Simulation summary

Calculations on Rb3PaTe4 (Cmmm) with r2SCAN+rVV10 yield a mean atoms-in-molecules (AIM) charge on Rb of 0.78 e, a mean atoms-in-molecules (AIM) charge on Pa of 1.94 e and a mean atoms-in-molecules (AIM) charge on Te of -1.07 e.

Calculations on TiPt2Zn2 (Cmmm) with DFT-r2SCAN yield a mean atoms-in-molecules (AIM) charge on Ti of 1.44 e, a mean atoms-in-molecules (AIM) charge on Pt of -1.07 e and a mean atoms-in-molecules (AIM) charge on Zn of 0.35 e.